We ran r²SCAN on Sr on Hf's site in monoclinic HfO2 [P21/c] (remark: the host may rearrange around Sr_Hf(0)) and found that its metastable acceptor level (0/−1) above E_v is 0.38 eV.
When the (Se_As–V_As) defect complex in zincblende GaAs [#216] is calculated with r²SCAN (remark: the host may rearrange around Se_As–v_As(0); Se_As–v_As can rearrange into a lower defect), the metastable donor level (+1/0) above E_v is 0.19 eV and the metastable acceptor level (0/−1) above E_v is 1.04 eV.
We ran HSE06 on In on Ga's site next to a vacancy of O in β-Ga2O3 [C2/m] and found that its metastable double donor level (+2/+1) above E_v is 3.09 eV, its metastable double donor level (+2/+1) below E_c is 1.10 eV, its metastable donor level (+1/0) above E_v is 2.10 eV and its metastable donor level (+1/0) below E_c is 2.09 eV.
We ran HSE06 on interstitial H next to interstitial H in Cu2O [Pn-3m] (remark: the host may rearrange around H_i–H_i(-2)) and found that its metastable double acceptor level (−1/−2) above E_v is 1.80 eV and its metastable double acceptor level (−1/−2) below E_c is 0.23 eV.
When F on O's site next to Y on Sn's site in alpha-SnO [P4/nmm] is calculated with HSE06 (remark: F_O–Y_Sn(+2) has rearranged away from the named sites), the metastable double donor level (+2/+1) above E_v is 0.41 eV.
We ran r²SCAN on the (Mg_Zr–Sc_Zr) defect complex in baddeleyite (ZrO2) and found that its metastable double acceptor level (−1/−2) above E_v is 0.98 eV and its metastable triple acceptor level (−2/−3) above E_v is 0.69 eV.
When the (V_Zn–V_Zn) defect complex in zincblende ZnSe [#216] is calculated with HSE06 (remark: v_Zn–v_Zn can rearrange into a lower defect), the metastable double acceptor level (−1/−2) above E_v is 0.69 eV and the metastable double acceptor level (−1/−2) below E_c is 1.73 eV.
We ran HSE06 on Al on Hf's site next to Y on Zr's site in HfZrO4 [Pc] (an ordered alloy) and found that its metastable double acceptor level (−1/−2) above E_v is 1.25 eV and its metastable double acceptor level (−1/−2) below E_c is 4.34 eV.